Computed values

Within r2SCAN, AgAlSi3O8 in P-1 is found to have an rms displacement of Si along the a axis at 298 K of 0.088 angstrom, a √⟨u_b²⟩ of Si at 298 K of 0.076 angstrom, a root-mean-square displacement of silicon along the c axis at 298 K of 0.082 angstrom, an rms displacement of O along the a axis at 298 K of 0.125 angstrom, a √⟨u_b²⟩ of O at 298 K of 0.111 angstrom and a root-mean-square displacement of oxygen along the c axis at 298 K of 0.115 angstrom.
monoclinic cobalt monogermanide was studied in r2SCAN, where its rms displacement of Co along the a axis at 298 K equals 0.069 angstrom, its √⟨u_b²⟩ of Co at 298 K equals 0.071 angstrom, its root-mean-square displacement of cobalt along the c axis at 298 K equals 0.066 angstrom, its rms displacement of Ge along the a axis at 298 K equals 0.077 angstrom, its √⟨u_b²⟩ of Ge at 298 K equals 0.073 angstrom and its root-mean-square displacement of germanium along the c axis at 298 K equals 0.073 angstrom.
orthorhombic La2SnO2S3 in Pnma was studied in r2SCAN, where its rms displacement of O along the a axis at 298 K equals 0.082 angstrom, its √⟨u_b²⟩ of O at 298 K equals 0.094 angstrom, its root-mean-square displacement of oxygen along the c axis at 298 K equals 0.081 angstrom, its rms displacement of S along the a axis at 298 K equals 0.104 angstrom, its √⟨u_b²⟩ of S at 298 K equals 0.140 angstrom and its root-mean-square displacement of sulfur along the c axis at 298 K equals 0.107 angstrom.
Within r2SCAN, RbOH in Cmc21 is found to have an rms displacement of Rb along the a axis at 298 K of 0.142 angstrom, a √⟨u_b²⟩ of Rb at 298 K of 0.170 angstrom, a root-mean-square displacement of rubidium along the c axis at 298 K of 0.141 angstrom, an rms displacement of O along the a axis at 298 K of 0.171 angstrom, a √⟨u_b²⟩ of O at 298 K of 0.181 angstrom and a root-mean-square displacement of oxygen along the c axis at 298 K of 0.149 angstrom.
Within r2SCAN, monoclinic HoMoO4F in P21/c is found to have an rms displacement of Ho along the a axis at 298 K of 0.073 angstrom, a √⟨u_b²⟩ of Ho at 298 K of 0.077 angstrom, a root-mean-square displacement of holmium along the c axis at 298 K of 0.068 angstrom, an rms displacement of Mo along the a axis at 298 K of 0.077 angstrom, a √⟨u_b²⟩ of Mo at 298 K of 0.068 angstrom and a root-mean-square displacement of molybdenum along the c axis at 298 K of 0.074 angstrom.
Within r2SCAN+rVV10, monoclinic RhTeCl in C2/m is found to have an rms displacement of Rh along the a axis at 298 K of 0.105 angstrom, a √⟨u_b²⟩ of Rh at 298 K of 0.080 angstrom, a root-mean-square displacement of rhodium along the c axis at 298 K of 0.077 angstrom, an rms displacement of Te along the a axis at 298 K of 0.100 angstrom, a √⟨u_b²⟩ of Te at 298 K of 0.085 angstrom and a root-mean-square displacement of tellurium along the c axis at 298 K of 0.088 angstrom.
Within r2SCAN, tetragonal ScTaSi2O8 in I-4m2 is found to have a root-mean-square displacement of oxygen along the c axis at 298 K of 0.063 angstrom and a root mean square atomic displacement (O, ⊥ c, 298 K) of 0.075 angstrom.
Within r2SCAN, monoclinic Ba2As2O5 in P21/c is found to have an rms displacement of Ba along the a axis at 298 K of 0.101 angstrom, a √⟨u_b²⟩ of Ba at 298 K of 0.103 angstrom, a root-mean-square displacement of barium along the c axis at 298 K of 0.112 angstrom, an rms displacement of As along the a axis at 298 K of 0.090 angstrom, a √⟨u_b²⟩ of As at 298 K of 0.099 angstrom and a root-mean-square displacement of arsenic along the c axis at 298 K of 0.109 angstrom.